{"formula": "Be4Te3Se", "sg": "P-4m2", "case": "temperature: 300", "xc": "Boltzmann equation in PET-MAD, on a structure that the potential relaxed and DFT didn't", "mean LTC at 300 K (phonon Boltzmann equation, machine-learned force field) [W m⁻¹ K⁻¹]": 39.15, "MLIP-BTE lattice thermal conductivity κL in the best-conducting direction at 300 K [W m⁻¹ K⁻¹]": 43.18, "phonon thermal conductivity κph in the direction where it is lowest, from the Boltzmann equation with an ML potential at 300 K [W m⁻¹ K⁻¹]": 31.07, "max-to-min anisotropy ratio of the phonon thermal conductivity at 300 K from BTE calculations with a machine-learned force field": 1.39, "Tr(κL)/3 of the isotope-pure crystal at 300 K from the phonon Boltzmann equation with an ML interatomic potential [W m⁻¹ K⁻¹]": 51.64, "mean ratio of phonon linewidth to phonon frequency at 300 K from the Boltzmann equation with MLIP force constants [%]": 0.40}
{"formula": "K2Al2O(OH)6", "sg": "Aea2", "xc": "r2SCAN", "shear modulus of elasticity [GPa]": 16, "Young's modulus E [GPa]": 42}